{"formula": "CaLa₂Mg₃Ag₃As₆", "sg": "P31m, no. 157", "xc": "r2SCAN", "net moment [μB per formula unit]": 0.00}
{"formula": "ZrV₂S₃Se₃", "sg": "P3m1, no. 156", "xc": "r2SCAN", "remark": "another spin order may be lower", "total magnetic moment per formula unit [μB]": 2.07}
{"formula": "WFePtNi", "sg": "P4mm", "xc": "LAK", "remark": "another spin order may be lower", "total magnetic moment [μB per formula unit]": 4.15}
{"formula": "Cr2Sn", "sg": "Fmmm", "xc": "r2SCAN", "magnetic moment per formula unit [μB]": 0.00}